Compound	Symmetry	Functional	Flatness of the equilibrium shape	Share of the equilibrium shape on its main form of face [%]	Mean surface energy of the equilibrium shape [J/m²]
Mg3HgO4	Pmn21	r2SCAN	1.076	21	1.26